First-principles data

DFT-r2SCAN predicts that orthorhombic Y6Pt5Au in Cmmm, orthorhombic has a formation energy relative to the convex hull of 74 meV/atom, a cohesive energy (E_coh) of 5.93 eV per atom, an electronic density of states at the Fermi level N(E_F) of 0.54 per eV per atom, a band value of the electronic specific heat coefficient of 15.4 mJ/(mol K²), a ρ_calc of 11.03 g/cc and a formation energy with SOC of -1.190 eV per atom. DFT-r2SCAN gives trigonal Sr3Ga2TaO9 in P-3m1, trigonal a formation energy relative to the convex hull of 57 meV/atom, a cohesive energy (E_coh) of 5.73 eV per atom, an electronic density of states at the Fermi level N(E_F) of 0.20 per eV per atom, a band value of the electronic specific heat coefficient of 7.2 mJ/(mol K²), a ρ_calc of 6.61 g/cc and a formation energy with SOC of -2.761 eV per atom. DFT-r2SCAN gives tetragonal CaRu4Sn6 in I-42m, tetragonal a formation energy relative to the convex hull of 0.0 meV/atom, a cohesive energy (E_coh) of 4.52 eV per atom, an electronic density of states at the Fermi level N(E_F) of 0.55 per eV per atom, a band value of the electronic specific heat coefficient of 14.3 mJ/(mol K²), a ρ_calc of 8.23 g/cc and a formation energy with SOC of -0.264 eV per atom. DFT-r2SCAN predicts that AuAl with Ag on 1 of 12 Au sites has a volume change relative to the constituent elements of 2.57 %, a heat of formation of -0.372 eV/atom and an energy with respect to the most stable combination of other phases of 0.026 eV/atom.